Calculated properties

Pd6FeMn (P4/mmm) by DFT-r2SCAN → total magnetic moment per formula unit 9.29 μB